HSEsol run on Cs2AgRhCl6 (Fm-3m) finished: magnetic moment = 0.00 μB per formula unit